Calculated properties

When monoclinic Hf2ZrPd2Cu2As4 (#6) is calculated with r2SCAN meta-GGA, the g(EF) is 0.37 per eV per atom. When tetragonal Sr2Au3GaGe4 (#115) is calculated with r2SCAN meta-GGA, the g(EF) is 0.25 per eV per atom. When tetragonal YbBe2Si2 (#129) is calculated with r2SCAN meta-GGA, the g(EF) is 0.21 per eV per atom. When SrLa3Bi4 (P2/c) is calculated with r2SCAN+rVV10, the g(EF) is 0.59 per eV per atom. We ran r2SCAN meta-GGA on orthorhombic Y6Cu5Ag (#65) and found that its g(EF) is 0.54 per eV per atom. We ran r2SCAN meta-GGA on monoclinic BaPt2Sb2 (#12) and found that its g(EF) is 0.50 per eV per atom. When cubic CrNi7 (#225) is calculated with r2SCAN meta-GGA, the g(EF) is 1.26 per eV per atom. We ran r2SCAN meta-GGA on Ba2SrPd4Sn3 (P-4m2) and found that its g(EF) is 0.58 per eV per atom.